compound, space group, case, theory, remark, mean electron effective mass [electron masses], observed
GeSi₃, P3m1, -, GGA-PBEsol, doubtful: the gap is so narrow that the bands may be inverted, 0.27, -
GaBPSb, P3m1, -, AM05, -, 0.38, -
AlB₂N₃, I4̄m2, "+1.6% biaxial strain parallel to (001), zero out-of-plane strain", MS2, -, 0.38, -
NaLi₅S₃, Imm2, -, GGA-PBEsol, doubtful, 0.43, -
LaNbS₄, C2/c, -, r²SCAN, -, 0.53, -
Zn₂STe, R3m, "uniaxially strained by -1.5% along [0001], zero transverse strain", PBE+U, -, 0.15, -
B1 barium telluride, -, +1.5% uniaxial strain parallel to [110], rSCAN, doubtful, 0.37, -
InGa₂AlAs₄, P4̄m2, keeping the InGa₂AlP₄ lattice, PBE+D3, -, 0.08, -
Li₃AuS₂, Ibam, -, r2SCAN+D4, -, 0.43, -
CuAuCl₂, C2/c, -, r²SCAN, -, 0.26, -
Ga₃AlB₂N₆, Amm2, -, LDA, -, 0.34, -
Cs2AgSbCl6 double perovskite, Fm-3m, -, WC, -, 0.36, -
antifluorite sodium oxide, -, "uniaxially strained by -3% along [001], zero transverse strain", GGA-PBE, -, 0.33, -
ScAlN₂, P3m1, -, GGA-PBEsol, doubtful, 0.80, -
BAlN₂, P3m1, -, LDA, -, 0.49, -
KCuTe, P4/nmm, -, GGA-PBEsol, -, 0.32, -
HfSnC2, P-4m2, -, AM05, -, 0.30, -
Al3P2As, Imm2, -, r²SCAN, doubtful, 0.32, -
zinc-blende beryllium selenide, -, -, rSCAN, -, 0.34, -
LiBeP, P4/nmm, -, r²SCAN, -, 0.34, -
BeZnS₂, P3m1, +2% uniaxial strain parallel to [0001], WC, -, 0.48, -
KLaSn₂O₆, P4/mmm, +2% uniaxial strain parallel to [001], LAK, -, 0.26, -
YInGe₂O₇, C2, -, r²SCAN, -, 0.37, -
stannite copper zinc germanium sulfide, I4̄2m, -, r²SCAN, -, 0.20, -
In₂PSBr, P3m1, -, r2SCAN+rVV10, -, 0.18, -
zinc-blende boron phosphide, F4̄3m, -, PBE+D3, -, 0.31, "electron mass = 0.67 m_e (zincblende, 300 K)"
K₂NaCl₃, I4/mmm, -3% equibiaxial strain in (001), vdW-DF-cx, -, 0.45, -
Ga₂AlP₂Sb, Cm, -, rSCAN, -, 0.26, -
TiSiC₂, P3m1, -, GGA-PBEsol, doubtful, 0.26, -
InGa2AlP4, P-4m2, -, LDA, doubtful, 0.33, -
cubic ceria, -, -, LAK, doubtful, 3.51, -
ScInAlGaO₆, R3, -2.25% equibiaxial strain in (0001), GGA-PBEsol, -, 0.35, -